Computed values

Q: What does r²SCAN+U shifted to the HSE06 gap give for Cs2MnSiO4 [Cmc21]?
A: The refractive index at 589 nm (along a) is 1.72, the refractive index at 589 nm (along b) is 1.72 and the refractive index at 589 nm (along c) is 1.73.

Task: estimate the r²SCAN+rVV10 shifted to the HSE06 gap result for C$_4$H$_{12}$N$_6$O$_4$S$_2$ [C2/c].
Answer: refractive index at 589 nm (along b) 1.54, refractive index at 589 nm (nearly perpendicular to the bc plane) 1.90 and refractive index at 589 nm (at 5° from c) 2.40